{"formula": "IrInSn3", "sg": "P3121", "xc": "PBE", "volume of the unit cell (15 atoms) [Å³]": 357.4}
{"formula": "SnPb₄Se₂Te₃", "sg": "I4mm", "xc": "r²SCAN", "unit cell volume [Å³]": 650.6, "number of atoms in the cell": 20, "volume per atom [Å³]": 32.53}
{"formula": "CdZn₃Be₂SeS₃Te₂", "sg": "P1", "xc": "PET-MAD-S 1.6+D3(BJ) (machine-learned potential)", "unit cell volume [Å³]": 256.0, "number of atoms in the cell": 12, "volume per atom [Å³]": 21.34}
{"formula": "Ag8CrV7F48", "sg": "C2/m", "xc": "r²SCAN", "unit cell volume (Z = 2) [Å³]": 1842}
{"formula": "Nb₃TaPN₃", "sg": "Cm", "xc": "r²SCAN", "unit cell volume [Å³]": 193.7, "number of formula units Z": 2}
{"formula": "Cr₅O₁₂", "sg": "Pbcn", "xc": "r2SCAN+U", "cell volume V (Z = 4) [Å³]": 808.5}
{"formula": "Al₃FeMn₂", "sg": "C2/m", "xc": "r²SCAN", "unit cell volume [Å³]": 163.0, "number of atoms in the cell": 12, "volume per atom [Å³]": 13.58}
{"formula": "Mo₃W₄N₇", "sg": "P3m1", "xc": "r²SCAN", "volume of the unit cell [Å³]": 143.0, "number of atoms in the cell": 14}
{"formula": "GaCo₂PtSc₄", "sg": "R-3m", "xc": "PET-OMat-S (machine-learned potential)", "conventional cell volume (hexagonal axes, 24 atoms) [Å³]": 407.5}
{"formula": "Pt₃Ti₃Sc₂Y", "sg": "Amm2", "xc": "PBEsol", "unit-cell volume [Å³]": 336.8, "number of formula units Z": 2, "volume per atom [Å³]": 18.71}
{"formula": "ZnHgCdS₃", "sg": "Cm", "xc": "PET-OMAD-S (machine-learned potential)", "volume of the unit cell [Å³]": 274.6, "number of atoms in the cell": 12, "volume per atom [Å³]": 22.89}
{"formula": "Fe₈Ti₄GeSi₃", "sg": "R-3m", "xc": "r²SCAN", "unit cell volume (hexagonal axes) [Å³]": 546.2, "number of formula units Z": 3, "volume per atom [Å³]": 11.38}